Calculations on LuNbO4 [P-4m2] with DFT-PBE yield a unit cell volume of 67.81 Å³ and a number of formula units Z of 1.
Calculations on rhombohedral Co₃Fe₃LiSi₄ [No. 160] with DFT-PBE yield a unit cell volume (hexagonal axes) of 382.9 Å³ and a number of formula units Z of 3.
Calculations on rhombohedral B₄InN₂P₃ [No. 160] with rev-vdW-DF2 yield a unit cell volume (hexagonal axes) of 338.6 Å³ and a number of atoms in the cell of 30.
Calculations on rhombohedral Mo₄V [No. 166] with PET-OMAD-S (machine-learned potential) yield a unit cell volume (hexagonal axes) of 222.6 Å³ and a number of formula units Z of 3.
With DFT-PBEsol, we obtain for tetragonal Ir₂TaV [No. 139] a unit cell volume (8 atoms) of 116.8 Å³ and a volume per atom of 14.60 Å³.
With PBE0, we obtain for triclinic AlC₄N₁₄NaOSi₆ [No. 1] a unit cell volume (Z = 2) of 729.0 Å³.
Calculations on TaP2 [C2/m] with SevenNet-0 (machine-learned potential) yield a unit cell volume (Z = 4) of 194.1 Å³.
With DFT-PBEsol, we obtain for Mo2SiGe3 [Cm] a unit cell volume of 173.2 Å³ and a number of atoms in the cell of 12.
With r²SCAN+rVV10, we obtain for orthorhombic Cl₂CoI₂Li₂ [No. 65] a unit cell volume (14 atoms) of 331.0 Å³ and a volume per atom of 23.64 Å³.
Calculations on Mg6P3BrCl2 [R32] with PET-OMAD-S+D3(BJ) (machine-learned potential) yield a unit cell volume (hexagonal axes) of 796.8 Å³, a number of formula units Z of 3 and a volume per atom of 22.13 Å³.
Calculations on rhombohedral Hg₃Pb₇S₁₀ [No. 160] with r²SCAN+rVV10 yield a unit cell volume (hexagonal axes) of 1590 Å³, a number of atoms in the cell of 60 and a volume per atom of 26.50 Å³.
With r²SCANh, we obtain for monoclinic N₂OTi₂ [No. 12] a unit cell volume of 216.3 Å³, a number of atoms in the cell of 20 and a volume per atom of 10.81 Å³.
With DFT-PBE, we obtain for trigonal Al₆NP₅ [No. 157] a unit cell volume (12 atoms) of 223.9 Å³.
With HSE12s, we obtain for rhombohedral AuCNb₂ [No. 160] a unit cell volume (hexagonal axes, Z = 3) of 177.1 Å³.
With PET-OMat-S (machine-learned potential), we obtain for trigonal Cu₃Sc₂Zn [No. 164] a unit cell volume of 94.40 Å³ and a number of atoms in the cell of 6.
Calculations on Na2NiRhGe2 [P-4m2] with DFT-r2SCAN yield a unit cell volume of 112.1 Å³, a number of atoms in the cell of 6 and a volume per atom of 18.69 Å³.